Computed values

formula	symmetry	method	result
PdCu2Al6	P-62m, hexagonal	r2SCAN meta-GGA	unit cell volume (9 atoms) 131.6 Å³; volume per atom 14.62 Å³
La2AsN	P4/mmm, tetragonal	r2SCAN meta-GGA	volume of the unit cell (4 atoms) 98.73 Å³
Y4Li2InGa	R-3m, rhombohedral	MS0	unit cell volume (hexagonal axes) 588.5 Å³; number of formula units Z 3; volume per atom 24.52 Å³
SnSi2Ge3	I-4m2, tetragonal	DFT (PBEsol)	cell volume (Z = 2) 282.9 Å³; volume per atom 23.58 Å³
Pb2SO	Pmc21, orthorhombic	rVV10	volume of the conventional unit cell 200.7 Å³; number of atoms in the cell 8
MgCd5S6	C222, orthorhombic	r2SCAN meta-GGA	cell volume V (24 atoms) 598.6 Å³
NaLaTe2	R-3m, rhombohedral	MS0	cell volume (hexagonal axes, Z = 3) 416.6 Å³
beta′-AgZn	-	MACE-MPA-0 (machine-learned potential)	unit cell volume (Z = 1) 32.18 Å³
Mg2CdSc6In3	C2/m	SOGGA11	unit-cell volume (24 atoms) 574.4 Å³
Y4LaIn3O12	P-1	DFT (PBEsol)	volume of the unit cell (Z = 1) 271.7 Å³
InAlAsSb	R3m, rhombohedral	DFT (PBE)	conventional cell volume (hexagonal axes, 12 atoms) 357.5 Å³
Ga3N2As	I-4m2, tetragonal	PET-OMAD-S (machine-learned potential)	volume of the unit cell (Z = 2) 174.5 Å³; volume per atom 14.54 Å³
CdAlPTe	R3m, rhombohedral	SevenNet-l3i5 (machine-learned potential)	unit cell volume (hexagonal axes) 325.0 Å³; number of formula units Z 3
TiHfCN	P4/mmm, tetragonal	r2SCAN meta-GGA	unit-cell volume 44.26 Å³; number of atoms in the cell 4
Cs2TiF2I4	C2/m	DFT (PBEsol)	unit cell volume 672.9 Å³; number of formula units Z 2
LaBiIn2O6	P-3m1, trigonal	DFT (PBEsol)	volume of the conventional unit cell (10 atoms) 153.3 Å³; volume per atom 15.33 Å³
BaBi2F11	Ibam, orthorhombic	r2SCAN meta-GGA	cell volume V (Z = 4) 1040 Å³
Ba3CaTe4	Cmmm	optB88-vdW	unit cell volume 653.8 Å³; number of formula units Z 2
Mg30ZnCrO32	P4/mmm	r²SCAN+U	volume of the unit cell 598.4 Å³; number of formula units Z 1
SnGeO4	Cmmm, orthorhombic	TPSS	unit cell volume 131.0 Å³; number of atoms in the cell 12
ZrCoNiSi2	I-4m2	DFT (PBEsol)	volume of the conventional unit cell 133.0 Å³; number of formula units Z 2; volume per atom 13.30 Å³
α-lead monoxide	P4/nmm, tetragonal	r²SCAN+rVV10	volume of the conventional unit cell 79.32 Å³; number of formula units Z 2; volume per atom 19.83 Å³
TiRuAl4	Cmmm, orthorhombic	r2SCAN meta-GGA	volume of the unit cell 219.4 Å³; number of formula units Z 2
RbV3O8	P21/m	PBE+U	volume of the unit cell (24 atoms) 361.0 Å³; volume per atom 15.04 Å³